Computed values

Q: What does HSE06 + spin-orbit coupling give for p-type carriers in BaSr2O3 (Immm)?
A: The Seebeck coefficient at 300 K (doping 1e+18 per cm³) is 721 μV/K, the Seebeck coefficient at 300 K (doping 1e+19 per cm³) is 522 μV/K, the Seebeck coefficient at 300 K (doping 1e+20 per cm³) is 324 μV/K and the Seebeck coefficient at 300 K (doping 1e+21 per cm³) is 127 μV/K.

Q: What does r2SCAN give for Y4Ru3In (P4/mmm)?
A: The interband ε2 (3 eV) is 11 and the interband ε2 (5 eV) is 9.0.

Q: What does r2SCAN, against HSE06's band edges give for Si-site Mn (Mn_Si) in moissanite-6H (carborundum)?
A: The defect's donor level, below the conduction-band bottom is 1.43 eV, the defect's acceptor level, above the valence-band top is 1.96 eV, the defect's deepest level, from the nearer band edge is 1.43 eV, the peak of the defect's emission is 1.17 eV and the defect's classical barrier to capture is 1.09 eV.

Task: estimate the r2SCAN+rVV10 result for Mg2CdZnSe4 (I-42m).
Answer: volume 25.6 Å³/atom

Task: estimate the r2SCAN result for lanthanum dititanate pyrochlore.
Answer: shear modulus 94.4 GPa, Young's modulus 243 GPa, Poisson ratio 0.29, density 5.69 g/cm³, hydrostatic bulk modulus 189 GPa and universal anisotropy index 0.03
In experiments on La2Ti2O7 (P21), the density is 5.6 g/cm³.

Q: What does SevenNet-0 (machine-learned potential) give for ZrV2C2 (R-3m) (cell parameters taken from TaV2C2)?
A: The lowest optical phonon at the zone centre (negative if imaginary) is 166.1 cm⁻¹.

Task: estimate the optB86b-vdW result for a (110) slab of orthorhombic nickel monogermanide (film thickness 8.7 Å).
Answer: density of states within about 0.2 eV of the Fermi level 0.456 states/eV per atom

Task: estimate the r2SCAN result for ScTe5 (P21/c).
Answer: shear modulus 5 GPa and Young's modulus 12 GPa